First-principles data

With r2SCAN, we obtain for 19H-silicon carbide (space group P3m1) a conventional cell volume of 392.3 Å³, a number of atoms in the cell of 38 and a volume per atom of 10.32 Å³. With rVV10, we obtain for Pt₄Te₃SSe₄ (space group Cm) a conventional cell volume of 562.8 Å³ and a number of formula units Z of 2. With r2SCAN, we obtain for InSb₃Se₂Te₄ (space group Imm2) a conventional cell volume (Z = 2) of 594.4 Å³. With PBE, we obtain for NaAgSc₂Te₄ (space group P4/mmm) a conventional cell volume (Z = 1) of 215.0 Å³. Calculations on Ca₂ScNi₉ (space group R3̄m) with r2SCAN yield a conventional cell volume (hexagonal axes, 36 atoms) of 493.6 Å³ and a volume per atom of 13.71 Å³. With MACE-MPA-0 (machine-learned potential), we obtain for ordered TiTa₀.₅Nb₀.₅O₄ (space group C222) a conventional cell volume (24 atoms) of 299.9 Å³. With PET-OMat-S (machine-learned potential), we obtain for In₃PAs₂ (space group I4̄m2) a conventional cell volume of 342.7 Å³ and a number of atoms in the cell of 12. Calculations on H₃SBr (space group R3m) with PBEsol+D3(BJ) (remark: doubtful: it relaxed to a cell whose proportions differ from the given one's by over 8%) yield a conventional cell volume (hexagonal axes) of 206.5 Å³ and a number of atoms in the cell of 15. Calculations on RhCo (space group P4/mmm) with PBEsol yield a conventional cell volume (Z = 1) of 23.94 Å³. Calculations on CaMgF₄ (space group Cmc2₁) with r²SCAN+rVV10 yield a conventional cell volume (Z = 4) of 290.4 Å³ and a volume per atom of 12.10 Å³. With SCAN, we obtain for Cr₃GaP (space group Pm3̄m) (remark: doubtful) a conventional cell volume of 81.69 Å³ and a number of atoms in the cell of 5. With HSE06, we obtain for Cu2HgSnTe2Se2 (space group Fmm2) a conventional cell volume (Z = 4) of 885.1 Å³ and a volume per atom of 27.66 Å³.